Calculated properties

Formula	Theory	Result
cubic ScAl3 (110) with a tetragonal Pt2Si (112) overlayer	r2SCAN+rVV10	work of separation per unit area 3.17 J/m2; minimum interfacial distance 2.42 Å; contact potential difference Φ(Pt2Si) − Φ(ScAl3) 1.73 eV
rhombohedral NaErS2 (10-14) with a γ-Mg2GeO4 (110) overlayer	r2SCAN+rVV10	work of separation per unit area 1.28 J/m2; minimum interfacial distance 2.01 Å; interfacial dipole shift -0.649 eV